First-principles data

formula  symmetry  method  remark  result
VMoZn₆  P4/mmm, #123  PBEsol  -  volume of the unit cell (8 atoms) 107.6 Å³
Ba₂SrO₃  Immm, #71  mBEEF  -  volume of the unit cell (12 atoms) 241.6 Å³; volume per atom 20.13 Å³
Rb₂Te₅  C2/m, #12  r²SCAN  -  volume of the unit cell (Z = 2) 564.7 Å³
In₂AlGaN₃P  Cm, #8  HSE06  -  volume of the unit cell (Z = 2) 242.9 Å³; volume per atom 15.18 Å³
Li₃ScO₃  R-3c, #167  r²SCAN  -  volume of the unit cell (hexagonal axes, 42 atoms) 415.8 Å³
La3YSe6  P3m1  LDA  -  volume of the unit cell (Z = 1) 277.1 Å³; volume per atom 27.71 Å³
ordered Mg₀.₅Cd₀.₅S  Pmmn, #59  HSE06  -  volume of the unit cell (8 atoms) 151.9 Å³
Fe₄Ir₃Ni  I4/mmm, #139  SevenNet-l3i5 (machine-learned potential)  not the ground state; doubtful: it relaxed to a cell whose proportions differ from the given one's by over 8%  volume of the unit cell (Z = 2) 213.7 Å³